Calculated properties

[DFT-HSE06] YAl7N8 in Cm, N vacancy, site 2a at 0.7 0 0.01 (remark: further charges may be stable): E(0/-) - E_VBM = 4.06 eV, E_CBM - E(0/-) = 0.47 eV
[DFT-r2SCAN] Hf3TiIn2C2 in P3m1, trigonal: nearest-neighbour Ti–C distance = 2.17 Å, nearest-neighbour Hf–C distance = 2.25 Å, nearest-neighbour Ti–In distance = 3.03 Å, nearest-neighbour Hf–In distance = 3.13 Å
[r2SCAN, against HSE06's band edges] Lu2O2(O2) in C2/m, monoclinic, H_i: donor ionization energy = 3.77 eV, energy separation between the deepest defect level and the nearest band edge = 2.16 eV, acceptor ionization energy = 2.16 eV, H⁺ interstitial formation energy at the top of the valence band (chemical potential from H2 gas) = -1.04 eV
[r2SCAN+U] CaEu2Cu2O6 in C2/c: plasma energy = 0.31 eV, rms Fermi velocity ⟨v_F²⟩^(1/2) = 0.62 ×10⁵ m/s, electrical resistivity times electron MFP = 402 ×10⁻¹⁶ Ω m², ħω_p,min = 0.14 eV, ħω_p (max) = 0.39 eV, best-axis ρλ = 271 ×10⁻¹⁶ Ω m²
[r2SCAN shifted to the HSE06 gap] BeCdGe2As4 in I-4, tetragonal: refractive index extrapolated to infinite wavelength = 3.45, optical permittivity ε_opt = 11.9, refractive index at a wavelength of 589 nm = 4.21, static electronic birefringence = 0.039, optical anisotropy Δn (589 nm) = 0.010, direct-transition absorption onset at α = 1 × 10⁴ cm⁻¹ = 1.22 eV
[DFT-r2SCAN] YMnAl11 in C2/m, monoclinic: number of 4d electrons per yttrium atom in filled states = 2.2, occupied Y 4d band centre relative to EF = -2.57 eV, number of 3d electrons per manganese atom in filled states = 6.0, occupied Mn 3d band centre relative to EF = -2.29 eV, number of 3p electrons per aluminum atom in filled states = 2.1, occupied Al 3p band centre relative to EF = -4.28 eV
[DFT-r2SCAN] SrPd(SO4)2 in R-3, rhombohedral: in-plane (ab) hole effective mass = 3.8 m0, effective hole mass along the crystallographic c axis = 32 m0
[DFT-r2SCAN] Ta3VC2As2 in P3m1, trigonal: Fermi-level DOS including spin-orbit effects = 0.37 per eV per atom